Calculated properties

## NiIr3 (R-3m)
DFT-r2SCAN results
field gradient's asymmetry (Ni): 0.00

## HfMg2Pd8 (C2/m, #12)
DFT-r2SCAN results
resistivity times mean free path along worst axis: 21.3 ×10⁻¹⁶ Ω m²

## Fe2Ni3 (C2/m)
DFT-r2SCAN results
share of the positive part of the expansion at 300 K that modes with a negative Grüneisen parameter cancel, by r2SCAN: 0.00 %
mean linear thermal expansion at 300 K in the full quasi-harmonic approximation by r2SCAN: 12.6 10⁻⁶/K

## AuSnY2 (Amm2, #38)
DFT-r2SCAN results
nearest neighbours (Au–Sn): 2.93 Å
nearest neighbours (Y–Au): 2.99 Å

## Br12Ca7Se (R-3, #148)
r2SCAN+rVV10 results
energy of formation: -2.28 eV per atom

## Ba2AgIn3Sn4 (P-4m2)
DFT-r2SCAN results
width of hyperbolic range: 0.37 eV
mean interband ε2 from 800 to 2500 nm: 22

## RbSb2Se4 (P-1, #2), conduction-band electrons
r2SCAN+SOC results
remark: The undoped crystal's own electrons and holes change the coefficient by 10 μV/K or more up to 10¹⁸ per cm³ at 900 K, and the second set's often at heavier doping and lower temperature too. Those values hang on the gap, and on giving electrons and holes the same relaxation time. r2SCAN usually makes a gap too narrow. HSE06 gives these bands a gap of 1.56 eV
Seebeck coefficient at 600 K (doping 1e+18 per cm³): -641 μV/K
Seebeck coefficient at 600 K (doping 1e+19 per cm³): -443 μV/K
Seebeck coefficient at 600 K (doping 1e+20 per cm³): -250 μV/K
Seebeck coefficient at 600 K (doping 1e+21 per cm³): -94 μV/K

## CaCl4InK (I4mm, #107)
r2SCAN+rVV10 results
mean Bader charge (K): 0.88 e
mean Bader charge (Ca): 1.58 e
mean Bader charge (In): 0.80 e
mean Bader charge (Cl): -0.82 e

## YPb3 contact on SiGe (100)
r2SCAN with HSE06 band edges results
remark: this method failed its lab check
electron barrier: 0.33 eV
hole barrier: 0.71 eV

## Ba3O8V2 (R-3m, #166), vanadium vacancy, growth conditions giving the lowest defect formation energy
r2SCAN with HSE06 band edges results
formation energy with Fermi level in mid gap: 3.53 eV

## ordered Hf0.75Zr0.25O2 (P1, #1)
DFT-r2SCAN results
remark: signs depend on the cell's orientation
ions' part of the Pockels coefficient (r32): -6.26 pm/V
ions' part of the Pockels coefficient (r22): 5.41 pm/V
ions' part of the Pockels coefficient (r12): -1.96 pm/V
ions' part of the Pockels coefficient (r43): -1.09 pm/V
ions' part of the Pockels coefficient (r61): -0.75 pm/V
ions' part of the Pockels coefficient (r33): -0.24 pm/V

## Co2Ni3Pd3 (P2/m, #10), +1% [010] uniaxial strain
DFT-PBEsol results
lattice constant a: 4.381 Å
lattice constant b: 2.639 Å
lattice constant c: 8.599 Å
density: 10.49 g/cm³
mean distance to the nearest neighbour: 2.513 Å
shortest distance from Ni to its first shell of neighbours: 2.480 Å